the (001) monoclinic Mg₅Rh surface (space group C2/m) (top layer half a plane of Mg, then Mg and Mg) was studied in r2SCAN, where its surface energy equals 0.75 J m-2. the (100) orthorhombic YOsB₂ surface (space group Pnma) was studied in r2SCAN, where its surface energy equals 2.36 J m-2. Within r²SCAN+U, the (011) surface of Co2(TeO3)F2 (space group Pnma) (ending in O over Te) is found to have a surface energy of 0.50 J m-2. Within r2SCAN, the (112̄0) hexagonal Sr₂AlRhO₆ surface (space group P6₃mc) is found to have a surface energy of 0.98 J m-2. Within r2SCAN, the (101̄1) trigonal trimagnesium diarsenide surface is found to have a surface energy of 0.56 J m-2. The (01-15) surface of Sb8Se3 (space group R-3m) was studied in r²SCAN+rVV10, where its surface energy equals 0.47 J m-2. the (021̄) triclinic BaBr₄ surface (space group P1̄) was studied in r²SCAN+rVV10, where its surface energy equals 0.22 J m-2. Within r2SCAN, the (011) monoclinic Cs₆InGaSb₄ surface (space group P2₁/m) is found to have a surface energy of 0.17 J m-2. Within HSE06, the (010) monoclinic CdZn₄Se₂Te₃ surface (space group Cm) (film thickness 8.5 Å) is found to have a surface energy of 0.28 J m-2. the (100) orthorhombic Cs₂PdP₂ surface (space group Cmcm) was studied in r²SCAN+rVV10 (remark: perhaps lowered by a distortion), where its surface energy equals 0.42 J m-2. the (101) tetragonal Ag₃Cu₇ surface (space group P4/mmm) (film thickness 5.6 Å) was studied in vdW-DF2 (remark: doubtful: it includes the strain energy of another functional's geometry), where its surface energy equals 0.74 J m-2. Within r²SCAN+rVV10, the (120) α-arsenic monosulfide surface is found to have a surface energy of 0.19 J m-2.